DFT results

Crystal & Symmetry & Method & Remark & Result \\
\hline
Cu₃Ge₁₈O₃₂ & Cm & r²SCAN & - & net magnetic moment 0.00 μB per formula unit \\
MoMn₃Pd₁₂ & P4/mmm & PBEsol & - & total magnetic moment per formula unit 13.55 μB \\
In₃₂GeBi₃₀Te & Cm & r2SCAN+rVV10 & - & total magnetic moment per formula unit 0.00 μ_B \\
Al₃SbSe₄ & P2₁/m & r2SCAN+rVV10 & - & total magnetic moment per formula unit 0.00 μB \\
Co₃In₇ & Im-3m & r²SCAN & - & net moment 0.00 μB/formula unit \\
CsLuCdTe₃ & Cmcm & HSEsol & - & magnetic moment 0.00 μB/formula unit \\
HgCr₂Se₄ & Fd-3m & r2SCAN0 & - & net moment 6.00 μB/formula unit \\
ZrVZn & P-62c & PBE & - & net moment 0.00 μB/formula unit \\
Sr₃VO₅ & Imma & r2SCAN+U & the magnetic order is undecided & total magnetic moment per formula unit 1.00 μ_B \\
Sr₂AlS₃ & C2/m & r²SCAN & - & net magnetic moment 0.00 μB per formula unit \\
K₂Nb₃SbO₁₁ & R-3c & r²SCAN & - & total magnetic moment 0.00 μB/formula unit \\
BaSr₅O₆ & Cmmm & r²SCAN & - & total magnetic moment 0.00 μB per formula unit \\
LiCuO₂ & R-3m & HSE06 & - & magnetic moment per formula unit 0.00 μB \\
ThOsBr & P-3m1 & r2SCAN+rVV10 & the magnetic order is undecided & magnetic moment per formula unit 0.2 μB \\
YMn₂Si₂ & I4/mmm & vdW-DF-C09 & other calculations of this phase find no net moment & total spin moment per formula unit 3.34 μB \\
FeIr2 & P-3m1 & HISS & other calculations of this phase find no net moment & magnetic moment per formula unit 4.84 μB \\
CoFe₃Se₄ & P-42m & r²SCAN & - & M_tot 1.00 μB per formula unit \\
Mn₃RuSn₈ & P422 & MS2 & another spin order may be lower & magnetic moment 9.10 μB/formula unit \\
AlB2-type CrB2 & P6/mmm & PBEsol & other calculations of this phase find no net moment & magnetic moment 0.58 μB/formula unit \\
Fe₉Co₇ & Pm-3m & r2SCAN+rVV10 & - & magnetic moment per formula unit 38.48 μB \\
Sc2CoRu2Ir & C2/m & revTPSS & another spin order may be lower & net moment per formula unit 0.99 μB \\
V₃GaN & Cmcm & PBEsol & - & net magnetic moment 0.00 μB per formula unit \\
Mg₂NiRhSb₂ & P-4m2 & r²SCAN & - & total spin moment 0.00 μB per formula unit \\
CrS & Cccm & r²SCAN & - & total magnetic moment per formula unit 0.00 μB \\
Ta₅Mo₁₀ZnGe₅C₁₂ & P31m & r²SCAN & - & magnetic moment 0.00 μB per formula unit \\
Sc₂TcAg & Fm-3m & r²SCAN & - & net moment per formula unit 0.00 μB \\
FePt₃ & I4/mmm & r²SCAN & not the ground state & total spin moment per formula unit 0.00 μB \\
Fe₃Ni₂ & C2/m & r2SCAN+rVV10 & - & net moment 9.76 μB/formula unit \\
Pt4Cu & P-3m1 & r²SCAN & - & total spin moment per formula unit 0.00 μB \\
ScCo₂B₂C & I4/mmm & r²SCAN & - & M_tot 0.00 μB per formula unit \\
CeIn₄ & Imma & PBE & - & net magnetic moment 0.00 μB per formula unit \\
Zr2Be2Hg & P4/mbm & r²SCAN & - & total magnetic moment per formula unit 0.00 μ_B \\